First-principles data

1. VWO5 (P4/nmm): r²SCAN+U cell volume V 181.4 Å³, number of atoms in the cell 14, volume per atom 12.96 Å³
2. monoclinic Lu3Ru2Zn4 (#12): r²SCAN+SOC cell volume (18 atoms) 322.0 Å³
3. tetragonal K2MgSnPo4 (#121): r²SCAN+rVV10 conventional cell volume (16 atoms) 574.7 Å³, volume per atom 35.92 Å³
4. orthorhombic BeSiSb2 (#38): PET-OMat-S (machine-learned potential) conventional cell volume 802.9 Å³, number of atoms in the cell 32
5. orthorhombic K2Mn3S4 (#49): r²SCAN+rVV10 cell volume V (18 atoms) 424.8 Å³
6. FeIr3 (Pm-3m): DFT-PBEsol (remark: not the ground state) conventional cell volume 53.78 Å³, number of formula units Z 1, volume per atom 13.44 Å³
7. Ti3Al (P63/mmc): DFT-r2SCAN unit cell volume (8 atoms) 132.4 Å³
8. orthorhombic Rb2ZrO3 (rubidium zirconate) (#63): DFT-r2SCAN conventional cell volume 469.4 Å³, number of formula units Z 4
9. Li2YLuS4 (I-4m2): r²SCAN-L unit cell volume 315.5 Å³, number of atoms in the cell 16
10. orthorhombic La2ZnAg7 (#38): SOGGA unit-cell volume (20 atoms) 424.5 Å³
11. tetragonal Ba2LaFe3O8 (#123): r²SCAN+U unit cell volume 189.4 Å³, number of formula units Z 1
12. trigonal Ca2FeO3 (#164): r²SCAN+U cell volume V (6 atoms) 74.28 Å³
13. rhombohedral Cd4HgSe5 (#160): DFT-HSE06 volume of the unit cell (hexagonal axes, 30 atoms) 872.6 Å³
14. InLiSe (P4/mmm): DFT-PBE unit cell volume (3 atoms) 77.80 Å³
15. tetragonal HfTaTe (#129): rVV10 unit-cell volume 142.1 Å³, number of atoms in the cell 6
16. HfZrO4 (Cmmm): SevenNet-0 (machine-learned potential) unit cell volume (12 atoms) 156.4 Å³